{"formula": "Ag2Cr2TiS6", "sg": "#162", "xc": "DFT (r2SCAN)", "heat capacity at constant volume (50 K) [J/(mol K)]": 72, "heat capacity at constant volume (100 K) [J/(mol K)]": 146, "heat capacity at constant volume (200 K) [J/(mol K)]": 224, "heat capacity at constant volume (298 K) [J/(mol K)]": 250, "heat capacity at constant volume (600 K) [J/(mol K)]": 267, "heat capacity at constant volume (1000 K) [J/(mol K)]": 272}